[r2SCAN] Fe2B7 [Pbam, No. 55]: interband ε2 at 0.5 eV = 43, interband ε2 at 0.75 eV = 31, interband ε2 at 1 eV = 27, interband ε2 at 1.25 eV = 23, interband ε2 at 1.5 eV = 21, interband ε2 at 2 eV = 18